Within DFT (r2SCAN), Mo5Nb3 (#115) is found to have a phonon contribution to the basal-plane electrical resistivity at 300 K of 5.350 μΩ-cm, a phonon-limited resistivity along the c axis at 300 K of 5.164 μΩ-cm, a total EPC strength λ of 0.296 and a 300 K electron mean free path of 15.16 nm. Within r2SCAN+rVV10, Bi2ZnFr4 (#20) is found to have an electron occupation of the 3d subshell per zinc atom of 10, an occupied Zn 3d band centre relative to the VBM of -7.12 eV, an electron occupation of the 6s subshell per bismuth atom of 1.9, an occupied Bi 6s band centre relative to the VBM of -9.99 eV, an electron occupation of the 6p subshell per bismuth atom of 4.6 and an occupied Bi 6p band centre relative to the VBM of -1.02 eV. Be2Pm2GeO7 (#113) was studied in DFT (r2SCAN), where its closest Be–O contact distance equals 1.56 angstrom, its closest Ge–O contact distance equals 1.75 angstrom and its closest Pm–O contact distance equals 2.34 angstrom. Within DFT (r2SCAN), YSc2GaO (P4/mmm) is found to have a V/N of 17.8 Å3/atom. Within HSE06+SOC, hole transport in MoMg3O6 (#148) (remark: The holes are so heavy that they may hop rather than move in bands, which the calculation assumes) is found to have a Seebeck coefficient (1e+18 cm⁻³ doping, 300 K) of 775 uV/K, a Seebeck coefficient (1e+19 cm⁻³ doping, 300 K) of 577 uV/K, a Seebeck coefficient (1e+20 cm⁻³ doping, 300 K) of 378 uV/K and a Seebeck coefficient (1e+21 cm⁻³ doping, 300 K) of 177 uV/K. Within r2SCAN+rVV10, Si29.7Ca14O22.6N33.8 glass (remark: a learned potential made the glass; this method failed its lab check; its conductivities tend to be low) is found to have a thermal conductivity at 600 K from Allen-Feldman theory of 1.21 W m-1 K-1. Within r2SCAN with HSE06 band edges, a Bi-on-Ta antisite defect in orthorhombic calcium bismuth tantalate (in the growth that favours it most) is found to have a formation energy in the 0 charge state with the Fermi level at the valence band maximum of 0.97 eV, a formation energy in the -1 charge state with the Fermi level at the valence band maximum of 3.32 eV and a formation energy in the -2 charge state with the Fermi level at the valence band maximum of 5.40 eV. Within DFT (r2SCAN), a complex of a Si-on-Hf antisite defect and a Si-on-Hf antisite defect in hafnon (hafnium silicate) is found to have an E(3+/2+) - E_VBM of -0.26 eV, an E(2+/+) - E_VBM of 0.06 eV, an E(+/0) - E_VBM of 0.25 eV and an E(0/2-) - E_VBM of 3.28 eV. Within SevenNet-0+D3(BJ) (machine-learned potential), As4SO7 (#2) is found to have a heat of formation of -1.02 eV per atom. Within hybrid DFT (HSE06), Mo2UO8 (#50) is found to have a computed minimum vertical gap between the valence and conduction bands of 1.17 eV and a computed band-gap energy (incl. SOC) of 1.09 eV. NiCu2Te4 (#74) was studied in DFT (r2SCAN), where its N(E_F) equals 0.64 per eV per atom. Within HSE06+SOC, free carriers (electrons) in barium nonahydridorhenate (#194) is found to have a Seebeck coefficient (1e+18 cm⁻³ doping, 300 K) of -540 uV/K, a Seebeck coefficient (1e+19 cm⁻³ doping, 300 K) of -343 uV/K and a Seebeck coefficient (1e+20 cm⁻³ doping, 300 K) of -158 uV/K.